Calculated properties

According to r2SCAN shifted to the HSE06 gap, Li4PbO4 (Cmcm) has a zero-frequency electronic refractive index of 1.93, an ε$_{∞}$ of 3.71, an index of refraction at 589 nm of 2.02, a static electronic birefringence of 0.104, a birefringence at a wavelength of 589 nm of 0.105 and a ν$_{d}$ of 11.

At the r2SCAN shifted to the HSE06 gap level, LiBiB$_{2}$O$_{5}$ (C2/c) shows a zero-frequency electronic refractive index of 1.84, an ε$_{∞}$ of 3.39, an index of refraction at 589 nm of 1.88, a static electronic birefringence of 0.107, a birefringence at a wavelength of 589 nm of 0.118 and a ν$_{d}$ of 34.

According to r2SCAN+rVV10 shifted to the HSE06 gap, KSbCl$_{6}$ (C2/c) has a zero-frequency electronic refractive index of 1.77, an ε$_{∞}$ of 3.15, an index of refraction at 589 nm of 1.82, a static electronic birefringence of 0.015, a birefringence at a wavelength of 589 nm of 0.021 and a ν$_{d}$ of 21.

At the r2SCAN shifted to the HSE06 gap level, RbNiIO6 (P312) shows a zero-frequency electronic refractive index of 2.03, an ε$_{∞}$ of 4.14, an index of refraction at 589 nm of 2.16, a static electronic birefringence of 0.259, a birefringence at a wavelength of 589 nm of 0.340 and a ν$_{d}$ of 10.

At the r2SCAN+rVV10 shifted to the HSE06 gap level, Tl2HgUS4 (P2/m) shows a zero-frequency electronic refractive index of 2.87, an ε$_{∞}$ of 8.24, an index of refraction at 589 nm of 3.29, a static electronic birefringence of 0.186, a birefringence at a wavelength of 589 nm of 0.622 and a direct optical absorption onset E$_{onset}$ at 1 μm⁻¹ of 1.41 eV.

At the r2SCAN+rVV10 shifted to the HSE06 gap level, Ba$_{2}$AgBi (Fm-3m) shows a zero-frequency electronic refractive index of 4.99, an ε$_{∞}$ of 24.9, an index of refraction at 589 nm of 3.14, a direct optical absorption onset E$_{onset}$ at 1 μm⁻¹ of 0.76 eV, a calculated optical absorption onset relative to E$_{g}$ of 0.47 eV and a direct optical absorption onset E$_{onset}$ at 10 μm⁻¹ of 0.79 eV.

At the r2SCAN shifted to the HSE06 gap level, SrZnAs$_{2}$O$_{7}$ (P2$_{1}$/c) shows a zero-frequency electronic refractive index of 1.73, an ε$_{∞}$ of 3.00, an index of refraction at 589 nm of 1.75, a static electronic birefringence of 0.027, a birefringence at a wavelength of 589 nm of 0.028 and a ν$_{d}$ of 52.

According to r2SCAN shifted to the HSE06 gap, Na2TiGeS5 (Cmc21) has a zero-frequency electronic refractive index of 2.42, an ε$_{∞}$ of 5.83, an index of refraction at 589 nm of 2.65, a static electronic birefringence of 0.131, a birefringence at a wavelength of 589 nm of 0.251 and a direct optical absorption onset E$_{onset}$ at 1 μm⁻¹ of 2.57 eV.

According to r2SCAN shifted to the HSE06 gap+SOC, WMoSe$_{3}$S (P-6m2) has a zero-frequency electronic refractive index of 3.52, an ε$_{∞}$ of 12.4, an index of refraction at 589 nm of 4.37, a static electronic birefringence of 0.747, a birefringence at a wavelength of 589 nm of 1.499 and a direct optical absorption onset E$_{onset}$ at 1 μm⁻¹ of 1.64 eV.

At the r2SCAN+rVV10 shifted to the HSE06 gap level, C$_{13}$H$_{17}$BrO$_{3}$ (P2$_{1}$) shows a zero-frequency electronic refractive index of 1.74, an ε$_{∞}$ of 3.03, an index of refraction at 589 nm of 1.79, a static electronic birefringence of 0.329, a birefringence at a wavelength of 589 nm of 0.404 and a ν$_{d}$ of 19.

At the r2SCAN+U shifted to the HSE06 gap level, potassium vanadyl phosphate (P2$_{1}$2$_{1}$2$_{1}$) shows a zero-frequency electronic refractive index of 1.66, an ε$_{∞}$ of 2.75, an index of refraction at 589 nm of 1.68, a static electronic birefringence of 0.143, a birefringence at a wavelength of 589 nm of 0.153 and a ν$_{d}$ of 47.

According to r2SCAN+rVV10 shifted to the HSE06 gap, Rb3IrO2 (Pnnm) has a zero-frequency electronic refractive index of 1.98, an ε$_{∞}$ of 3.94, an index of refraction at 589 nm of 2.10, a static electronic birefringence of 0.043, a birefringence at a wavelength of 589 nm of 0.092 and a direct optical absorption onset E$_{onset}$ at 1 μm⁻¹ of 2.72 eV.

According to r2SCAN+U shifted to the HSE06 gap, Sr$_{3}$TiVO$_{7}$ (I4mm) has a zero-frequency electronic refractive index of 2.11, an ε$_{∞}$ of 4.43, an index of refraction at 589 nm of 2.17, a static electronic birefringence of 0.076, a birefringence at a wavelength of 589 nm of 0.086 and a direct optical absorption onset E$_{onset}$ at 1 μm⁻¹ of 4.24 eV.

According to r2SCAN shifted to the HSE06 gap, Li2PdP2O7 (Imma) has a zero-frequency electronic refractive index of 1.69, an ε$_{∞}$ of 2.87, an index of refraction at 589 nm of 1.72, a static electronic birefringence of 0.075, a birefringence at a wavelength of 589 nm of 0.086 and a ν$_{d}$ of 36.

According to r2SCAN shifted to the HSE06 gap, Li$_{2}$AlO(BO$_{3}$) (P2$_{1}$/c) has a zero-frequency electronic refractive index of 1.55, an ε$_{∞}$ of 2.41, an index of refraction at 589 nm of 1.56, a static electronic birefringence of 0.053, a birefringence at a wavelength of 589 nm of 0.054 and a ν$_{d}$ of 74.

According to r2SCAN shifted to the HSE06 gap, Ca3SiAs4 (Pnma) has a zero-frequency electronic refractive index of 3.42, an ε$_{∞}$ of 11.7, an index of refraction at 589 nm of 4.83, a static electronic birefringence of 0.348, a birefringence at a wavelength of 589 nm of 0.763 and a direct optical absorption onset E$_{onset}$ at 1 μm⁻¹ of 1.87 eV.

At the r2SCAN+U shifted to the HSE06 gap level, LiTiF4 (Cmmm) shows a zero-frequency electronic refractive index of 1.52, an ε$_{∞}$ of 2.30, an index of refraction at 589 nm of 1.53, a static electronic birefringence of 0.101, a birefringence at a wavelength of 589 nm of 0.107 and a ν$_{d}$ of 65.

According to r2SCAN shifted to the HSE06 gap, Ca$_{2}$Ti$_{6}$O$_{11}$N$_{2}$ (Cm) has a zero-frequency electronic refractive index of 2.26, an ε$_{∞}$ of 5.09, an index of refraction at 589 nm of 2.35, a static electronic birefringence of 0.178, a birefringence at a wavelength of 589 nm of 0.207 and a ν$_{d}$ of 19.

According to r2SCAN shifted to the HSE06 gap, ilmenite cadmium metastannate (R-3) has a zero-frequency electronic refractive index of 1.99, an ε$_{∞}$ of 3.97, an index of refraction at 589 nm of 2.05, a static electronic birefringence of 0.031, a birefringence at a wavelength of 589 nm of 0.028 and a ν$_{d}$ of 21.

At the r2SCAN+rVV10 shifted to the HSE06 gap level, Lu2MgSe4 (Fd-3m) shows a zero-frequency electronic refractive index of 2.41, an ε$_{∞}$ of 5.82, an index of refraction at 589 nm of 2.56, a direct optical absorption onset E$_{onset}$ at 1 μm⁻¹ of 3.21 eV, a calculated optical absorption onset relative to E$_{g}$ of 0.95 eV and a direct optical absorption onset E$_{onset}$ at 10 μm⁻¹ of 3.68 eV.

According to r2SCAN shifted to the HSE06 gap, SrMoO3(HAsO4)·H2O (C2/c) has a zero-frequency electronic refractive index of 1.83, an ε$_{∞}$ of 3.34, an index of refraction at 589 nm of 1.87, a static electronic birefringence of 0.189, a birefringence at a wavelength of 589 nm of 0.208 and a ν$_{d}$ of 30.

According to r2SCAN+rVV10 shifted to the HSE06 gap, PdTcO$_{5}$ (P1) has a zero-frequency electronic refractive index of 2.43, an ε$_{∞}$ of 5.90, an index of refraction at 589 nm of 3.00, a static electronic birefringence of 0.921, a birefringence at a wavelength of 589 nm of 1.995 and a direct optical absorption onset E$_{onset}$ at 1 μm⁻¹ of 2.29 eV.

According to r2SCAN+rVV10 shifted to the HSE06 gap, RbSmTe$_{2}$ (R-3m) has a zero-frequency electronic refractive index of 2.47, an ε$_{∞}$ of 6.12, an index of refraction at 589 nm of 2.78, a static electronic birefringence of 0.162, a birefringence at a wavelength of 589 nm of 0.296 and a direct optical absorption onset E$_{onset}$ at 1 μm⁻¹ of 2.77 eV.

According to r2SCAN+rVV10 shifted to the HSE06 gap, Cs$_{6}$SnCl$_{8}$ (R-3) has a zero-frequency electronic refractive index of 1.71, an ε$_{∞}$ of 2.92, an index of refraction at 589 nm of 1.75, a static electronic birefringence of 0.003, a birefringence at a wavelength of 589 nm of 0.003 and a ν$_{d}$ of 27.